Computed values

| crystal | symmetry | method | volume of the unit cell [Å³] | number of formula units Z |
|---|---|---|---|---|
| orthorhombic Al2W | #65 | AM05 | 178.7 | 4 |